InS (P6₃/mmc, No. 194), at 600 K by r2SCAN+rVV10 → phonon thermal conductivity in the a direction inside one 100 nm grain 4.3 W m⁻¹ K⁻¹, b-axis lattice thermal conductivity of a single 100 nm grain 4.3 W m⁻¹ K⁻¹, c-axis lattice thermal conductivity of a single 100 nm grain 0.60 W m⁻¹ K⁻¹
Y₃Ag₄Zn₂ (C2/m, No. 12) by DFT (r2SCAN) → unscreened Drude ħω_p 4.05 eV, smallest principal value of unscreened ħω_p 3.39 eV, energy of the lowest plasmon mode 11.85 eV, quasi-static Q_LSPR (−ε1/ε2) at 633 nm 1.1, total solar absorptance of an opaque surface 30 %, luminous transmittance of a 10 nm thick film 42 %
YAu₂Sn₂ (P2₁/m, No. 11) by DFT (r2SCAN) → Drude plasma frequency 3.69 eV, RMS Fermi velocity 6.60 ×10⁵ m/s, product of electrical resistivity ρ and carrier mean free path λ 25.8 ×10⁻¹⁶ Ω m², min. plasma freq. 2.35 eV, largest principal plasma frequency 4.83 eV, resistivity × MFP along the best axis 15.6 ×10⁻¹⁶ Ω m²
EuIrSn2 (Cmcm) by DFT (r2SCAN) → stiffness matrix element C44 39.0 GPa, stiffness matrix element C55 76.0 GPa, stiffness matrix element C66 38.3 GPa